FrCsAgTlCl6 (space group F-43m)
functional: r2SCAN+rVV10+SOC
unit cell volume: 1168 Å³
number of formula units Z: 4

Rb3KZn2SnPb (space group Pm)
functional: PBEsol
unit cell volume (8 atoms): 301.3 Å³

Sc2LuAlO6 (space group P-6m2)
functional: PET-OMat-S (machine-learned potential)
cell volume V: 121.9 Å³
number of formula units Z: 1
volume per atom: 12.19 Å³

chalcopyrite CuGaTe2 (space group I-42d)
functional: optB88-vdW
cell volume V (16 atoms): 463.2 Å³
volume per atom: 28.95 Å³

Ag2Ga (space group P2/m)
functional: PBEsol
conventional cell volume: 98.31 Å³
number of formula units Z: 2
volume per atom: 16.39 Å³

YCu2Sb (space group P63/mmc)
functional: r2SCAN
cell volume (Z = 2): 149.9 Å³

Pd7B3 (space group P6_3mc)
functional: r2SCAN
unit cell volume: 246.6 Å³
number of atoms in the cell: 20
volume per atom: 12.33 Å³

Sr2CaAu4Sn3 (space group P-4m2)
functional: r2SCAN
volume of the conventional unit cell (Z = 1): 260.2 Å³

YFeC2 (space group P4/nmm)
functional: r2SCAN
remark: doubtful
cell volume: 94.57 Å³
number of atoms in the cell: 8

Li7SbO6 (space group R3)
functional: PBEsol
volume of the unit cell (hexagonal axes, 42 atoms): 388.9 Å³
volume per atom: 9.260 Å³

Al2B4AsP3Sb2 (space group Cm)
functional: r2SCAN
volume of the unit cell: 412.0 Å³
number of atoms in the cell: 24

21R hexagonal perovskite Ba7Ca2Mn5O20
functional: r2SCAN+U
cell volume (hexagonal axes, Z = 3): 1452 Å³